Computed values

Heusler Fe2VSi, element: Fe by r²SCAN, calibrated -> Mössbauer isomer shift (IS) of iron-57 0.09 mm/s